First-principles data

CuPdSbSe3 (space group P212121) / r2SCAN / electron density-of-states effective mass: 0.85 m_0 / effective density of states for electrons at room temperature: 2e+19 cm^-3 / energy separation between the two lowest conduction bands: 0.41 eV / effective mass of a hole (m*_h): 0.88 m_0 / m*_DOS,h: 2.5 m_0 / valence-band effective DOS at room temperature: 9.6e+19 cm^-3
Rb2AuNpO6 (space group I4/mmm) / r2SCAN / electron density-of-states effective mass: 46 m_0 / effective density of states for electrons at room temperature: 7.7e+21 cm^-3 / energy separation between the two lowest conduction bands: 0.36 eV / effective mass of a hole (m*_h): 1.2 m_0 / m*_DOS,h: 3.6 m_0 / valence-band effective DOS at room temperature: 1.7e+20 cm^-3